## Rb4OBr2 in I4/mmm, (1 0 0) face, 13.5 Å film
HSE03 results
surface electron affinity: 1.45 eV

## CaTa2O6 (calcium metatantalate) in C2/m, (0 1 0) face, CaTa2O6-terminated, with CaTa2O6 beneath, from the bulk band edges
DFT-r2SCAN results
surface electron affinity: 2.35 eV